DFT results

Formula  Space group  Functional  Remark  Result
In₅N₂P₂As  R3m  HSE  -  cell volume V (hexagonal axes, 30 atoms) 653.1 Å³; volume per atom 21.77 Å³
CS2  Cmce  DFT-LDA  doubtful: it relaxed to a cell whose proportions differ from the given one's by over 8%  cell volume V 262.2 Å³; number of atoms in the cell 12
MgZnSnSe4  Ama2  GGA-PBEsol  -  cell volume V (Z = 4) 740.1 Å³
stishovite (SiO₂)  P4₂/mnm  RPBE  -  cell volume V 49.20 Å³; number of formula units Z 2
ZrSiO₄  F-43m  GGA-PBEsol  -  cell volume V (Z = 4) 561.9 Å³
NbAlCaSrO₆  F-43m  AM05  -  cell volume V (40 atoms) 460.5 Å³
V₃FeO₈  P-1  r²SCAN+U  -  cell volume V (Z = 2) 276.2 Å³; volume per atom 11.51 Å³
CoCuRbF₆  Cc  r²SCAN  -  cell volume V 532.8 Å³; number of formula units Z 4